When RuSe2Br6 in C2/m is calculated with r2SCAN+rVV10 shifted to the HSE06 gap, the calculated onset energy in excess of the band gap Eg is 0.35 eV, the direct optical absorption onset E_onset at 10 μm⁻¹ is 2.61 eV, the coefficient of direct absorption for 589 nm light is 0.00 per μm and the theoretical maximum power conversion efficiency of a 0.5 μm thick solar cell from direct absorption is 13.7 %.